Simulation summary

r²SCAN with HSE06 band edges gives aluminum-site magnesium in rhombohedral ZnAlAsS [R3m, no. 160] a unpaired electrons (charge 0) of 1 and a unpaired electrons (charge -1) of 0.00.

r²SCAN with HSE06 band edges predicts that a selenium self-interstitial in orthorhombic CdBe₂Se₃ [Fdd2, no. 43] has a unpaired electrons (charge +2) of 0.00, a unpaired electrons (charge +1) of 1, a unpaired electrons (charge 0) of 0.00 and a unpaired electrons (charge -2) of 0.00.

r²SCAN with HSE06 band edges gives Ru vacancy in Ta2RuPtSn2 [I-42d] (remark: further charges may be stable) a unpaired electrons (charge +2) of 0.00 and a unpaired electrons (charge +1) of 1.

r²SCAN with HSE06 band edges gives a sulfur self-interstitial in tetragonal ordered Hg₀.₅Zn₀.₅S [P4̄m2, no. 115] a unpaired electrons (charge +1) of 1 and a unpaired electrons (charge 0) of 0.00.

r²SCAN with HSE06 band edges predicts that interstitial Si in moganite (SiO2) [C2/c] (remark: further charges may be stable) has a unpaired electrons (charge +4) of 0.00, a unpaired electrons (charge +2) of 0.00, a unpaired electrons (charge 0) of 0.00, a unpaired electrons (charge -1) of 1 and a unpaired electrons (charge -2) of 0.00.

r²SCAN with HSE06 band edges gives oxygen-site fluorine in tetragonal Sr₂ZnMoO₆ (Wyckoff position 8h (0.22, 0.3, 0)) (remark: further charges may be stable) a unpaired electrons (charge +1) of 0.00 and a unpaired electrons (charge 0) of 1.

r²SCAN with HSE06 band edges predicts that Sn on Zn's site in Cu2ZnSnS4 [I-4] (remark: further charges may be stable) has a unpaired electrons (charge +2) of 0.00, a unpaired electrons (charge +1) of 1 and a unpaired electrons (charge 0) of 0.00.

r²SCAN+rVV10 with HSE06 band edges predicts that tellurium-site antimony in monoclinic Sn₂TeSe₆ [C2/m, no. 12] has a unpaired electrons (charge +1) of 0.00, a unpaired electrons (charge 0) of 1 and a unpaired electrons (charge -1) of 0.00.

r²SCAN+rVV10 with HSE06 band edges predicts that selenium on the mercury site in cubic ordered Hg₀.₂₅Cd₀.₇₅Se [P4̄3m, no. 215] has a unpaired electrons (charge +2) of 0.00, a unpaired electrons (charge +1) of 1 and a unpaired electrons (charge 0) of 0.00.

r²SCAN with HSE06 band edges gives zinc on the sulfur site in 4H-zinc sulfide [P6₃mc, no. 186] (2a position with (x, y, z) = (0, 0, 0.19)) (remark: further charges may be stable) a unpaired electrons (charge +2) of 0.00, a unpaired electrons (charge +1) of 1, a unpaired electrons (charge 0) of 0.00 and a unpaired electrons (charge -1) of 1.

r²SCAN with HSE06 band edges predicts that calcium-site lithium in monoclinic Ca₄Nb₂O₉ [P2₁/c, no. 14] (crystallographic site 4e, x/a = 0.38, y/b = 0.02, z/c = 0.07) has a unpaired electrons (charge +2) of 1, a unpaired electrons (charge +1) of 0.00, a unpaired electrons (charge 0) of 1 and a unpaired electrons (charge -1) of 0.00.

r²SCAN with HSE06 band edges predicts that As vacancy in ZnAs2 [P43212] (site 8b at 0.0 0.98 0.87) has a unpaired electrons (charge +1) of 0.00, a unpaired electrons (charge 0) of 1 and a unpaired electrons (charge -1) of 0.00.

r²SCAN+rVV10 with HSE06 band edges gives sulfur-site phosphorus in rhombohedral gallium(II) sulfide [R3̄m, no. 166] a unpaired electrons (charge 0) of 1 and a unpaired electrons (charge -1) of 0.00.

r²SCAN with HSE06 band edges predicts that a sulfur vacancy in tetragonal Zn₃P₂S₈ [P4̄n2, no. 118] (atomic position 8i: 0.03, 0.24, 0.37) (remark: further charges may be stable) has a unpaired electrons (charge +2) of 0.00, a unpaired electrons (charge +1) of 1 and a unpaired electrons (charge 0) of 0.00.